Calculations on a thin film exposing the (110) face of FeSi2 (iron disilicide) (around 8 Å in thickness) with PBEsol+DMFT yield a coefficient of the T-linear term in the electronic heat capacity of 6.579 mJ/(mol K²).
With PBEsol+DMFT, we obtain for WCr2PtC (P4/mmm) (+0.5% (001) biaxial strain) a coefficient of the T-linear term in the electronic heat capacity of 22.435 mJ/(mol K²).